With r2SCAN, we obtain for CaCd2Zn2Se5 (R3m) a volume of the unit cell (hexagonal axes, Z = 3) of 822.7 Å³. Calculations on hexagonal BaGeO9Si3 (P-6c2) with r2SCAN yield a unit cell volume of 360.9 Å³, a number of formula units Z of 2 and a volume per atom of 12.89 Å³. Calculations on AgHg2Ga (R3m) with PBEsol yield a unit cell volume (hexagonal axes) of 236.1 Å³ and a number of formula units Z of 3. With optB88-vdW, we obtain for antifluorite dilithium telluride a unit cell volume of 276.4 Å³ and a number of atoms in the cell of 12.